First-principles data

Ti₂Ir₂SiGe in P-6m2 was studied in MS-PBEl, where its volume equals 14.6 Å³ per atom. Within r2SCAN, SrAg₈In₃ in R3m is found to have a mean Bader basin volume (Sr) of 18.4 Å³, a mean Bader basin volume (Ag) of 19.9 Å³ and a mean Bader basin volume (In) of 24.0 Å³. the PbTa–a-HfO₂ interface was studied in r2SCAN (remark: a learned potential made the glass), where its work function of the parted electrode equals 4.126 eV and its unrelaxed work of separation equals 0.318 J/m². AgAuCuNbTe₄ in P222 was studied in r2SCAN, where its density equals 6.724 g/cm³, its mean distance to the nearest neighbour equals 2.632 Å, its lattice constant a equals 6.053 Å, its lattice constant b equals 6.195 Å, its lattice constant c equals 6.399 Å and its mean distance from the Nb site to its 10 nearest neighbours equals 2.941 Å. Within r2SCAN+rVV10, Cs₄Y₃PaS₈ in R-3m is found to have an electrons per atom (filled shells, Cs 5p) of 5.9, a band centre from the Fermi level (filled shells, Cs 5p) of -10.62 eV, an electrons per atom (filled shells, Y 4d) of 1.8, an electrons per atom (filled shells, Pa 6d) of 2.5, an electrons per atom (filled shells, Pa 5f) of 1.8 and a band centre from the Fermi level (filled shells, Pa 5f) of -1.80 eV. BiInS3 in Pnma was studied in r2SCAN + SOC, where its undoped conductivity over relaxation time (a, 900 K) equals 0.00089 ×10¹⁸ per Ω m s, its undoped conductivity over relaxation time (b, 900 K) equals 0.0024 ×10¹⁸ per Ω m s and its undoped conductivity over relaxation time (c, 900 K) equals 0.0011 ×10¹⁸ per Ω m s. Electrons in InGaSnO5 in P2/m was studied in r2SCAN + SOC, where its highest power factor over relaxation time (300 K) equals 2.1 ×10¹⁰ W/(m K² s), its highest power factor over relaxation time (600 K) equals 5.7 ×10¹⁰ W/(m K² s) and its highest power factor over relaxation time (900 K) equals 10 ×10¹⁰ W/(m K² s). Within r2SCAN, Nb2FeNiSn2 in I-42d (at 600 K) is found to have a frequency below which heat is carried in 100 nm grains (50%) of 96 cm-1 and a frequency below which heat is carried in 100 nm grains (90%) of 187 cm-1.